Calculated properties

InTi4MgC2 [P-6m2, hexagonal] was studied in r²SCAN, where its total magnetic moment per formula unit equals 0.00 μ_B.
Within r²SCAN, Hf2LaNaO6 [Pmn2_1, orthorhombic] is found to have a total magnetic moment per formula unit of 0.00 μ_B.
Within GGA-PBE, Mn3K4F12 [Cmmm, orthorhombic] is found to have a total magnetic moment per formula unit of 0.00 μ_B.
AlFeIr2 [Fm-3m, cubic] was studied in r²SCAN, where its total magnetic moment per formula unit equals 4.57 μ_B.
Mg3ZnTe [R3m] was studied in r2SCAN+rVV10, where its total magnetic moment per formula unit equals 0.00 μ_B.
Within r2SCAN+rVV10, InAgSiTe4 [Pc, monoclinic] is found to have a total magnetic moment per formula unit of 0.00 μ_B.
WTa6Cu3O19 [P6_3/m, hexagonal] was studied in r²SCAN, where its total magnetic moment per formula unit equals 0.00 μ_B.
Within r2SCAN+rVV10, Pb3AlF9·H2O [P-1, triclinic] is found to have a total magnetic moment per formula unit of 0.00 μ_B.
Cs2N2Br [C2/m, monoclinic] was studied in r2SCAN+rVV10, where its total magnetic moment per formula unit equals 0.00 μ_B.
Within r²SCAN, Zn2Cu3O5 [I4/mmm, tetragonal] (remark: the magnetic order is undecided) is found to have a total magnetic moment per formula unit of 0.00 μ_B.
Within GGA-PBEsol, Cu2Co2PtMn [P4/mmm] (remark: another spin order may be lower) is found to have a total magnetic moment per formula unit of 6.92 μ_B.
Within HSEsol, Cu2Ag2EuBaGe4 [C222, orthorhombic] (remark: another spin order may be lower) is found to have a total magnetic moment per formula unit of 6.96 μ_B.
Within HSE06, TaCa2O4F [Pnma, orthorhombic] is found to have a total magnetic moment per formula unit of 0.00 μ_B.
Within r²SCAN, HfCu4Au [F-43m] is found to have a total magnetic moment per formula unit of 0.00 μ_B.
Within r²SCAN, NiUSi2 [Cmcm, orthorhombic] is found to have a total magnetic moment per formula unit of 0.00 μ_B.
ThPbO3 [P4/nmm, tetragonal] was studied in HSE06, where its total magnetic moment per formula unit equals 0.00 μ_B.